{"compound": "LaRhPdAu", "space_group": "Pmmm", "method": "r²SCAN", "electric field gradient Vzz at Pd [×10²¹ V/m²]": -11.4, "(Vxx − Vyy)/Vzz at the Pd site": 0.08, "Pd quadrupolar coupling constant CQ (absolute value) [MHz]": 182, "highest Pd NQR frequency [MHz]": 54.4}
{"compound": "Mg2Rh3Ge", "space_group": "Cmmm", "method": "r²SCAN", "electric field gradient Vzz at Ge [×10²¹ V/m²]": -1.46, "(Vxx − Vyy)/Vzz at the Ge site": 0.08, "Ge quadrupolar coupling constant CQ (absolute value) [MHz]": 6.94, "highest Ge NQR frequency [MHz]": 1.16}